Q: What does r²SCAN give for Pa2NiB10 [#55]?
A: The net moment is 0.00 μB/formula unit.